At the PET-OMat-S (machine-learned potential) level, orthorhombic ordered Hg₀.₄Zn₀.₆S₀.₄Se₀.₆ [Imm2] shows a cell volume V of 496.1 Å³ and a number of atoms in the cell of 20.
According to PBEsol, tetragonal Pb₄CdS₃Se₂ [I4mm] has a cell volume V of 513.1 Å³ and a number of atoms in the cell of 20.
At the PBEsol level, orthorhombic Nb₂MoSi₆ [C222] shows a cell volume V (18 atoms) of 251.8 Å³.
At the r2SCAN level, hexagonal Mg₃Rh₂IrSn₃ [P6̄2m] shows a cell volume V of 158.3 Å³ and a number of atoms in the cell of 9.
According to r2SCAN, tetragonal EuIrSb [I4₁md] has a cell volume V of 303.4 Å³ and a number of atoms in the cell of 12.
At the r2SCAN level, rhombohedral Sc₃GaO₄ [R3] shows a cell volume V (hexagonal axes, 216 atoms) of 2769 Å³ and a volume per atom of 12.82 Å³.
At the r2SCAN+rVV10 level, CsLaY2F10 [I4/mmm] shows a cell volume V (Z = 4) of 834.4 Å³.
At the SevenNet-0 (machine-learned potential) level, monoclinic YSc₄Ga₂N₇ [Cm] shows a cell volume V of 323.4 Å³, a number of atoms in the cell of 28 and a volume per atom of 11.55 Å³.
According to PBEsol, wolframite-type gallium niobate has a cell volume V of 127.2 Å³ and a number of atoms in the cell of 12.
According to optB86b-vdW, orthorhombic palladium monogermanide has a cell volume V (Z = 4) of 129.6 Å³.
At the PBEsol level, cubic SrCaRuH₆ [F4̄3m] shows a cell volume V (36 atoms) of 394.0 Å³.
At the PET-OMAD-S (machine-learned potential) level, monoclinic copper aluminum sulfide [C2] shows a cell volume V (16 atoms) of 325.4 Å³ and a volume per atom of 20.34 Å³.
At the MACE-MPA-0 (machine-learned potential) level, hexagonal LiTaO₂ [P6₃/mmc] shows a cell volume V of 78.86 Å³ and a number of atoms in the cell of 8.
At the r2SCAN level, monoclinic Ca₂Bi₂TiTa₂O₁₂ [Pc] shows a cell volume V (Z = 2) of 484.1 Å³ and a volume per atom of 12.74 Å³.
At the PET-MAD-S 1.6 (machine-learned potential) level, rhombohedral ZrTi₆Sn₄ [R3̄m] shows a cell volume V (hexagonal axes) of 635.4 Å³ and a number of formula units Z of 3.
According to r2SCAN, TaC [P63/mmc] has a cell volume V of 90.88 Å³, a number of atoms in the cell of 8 and a volume per atom of 11.36 Å³.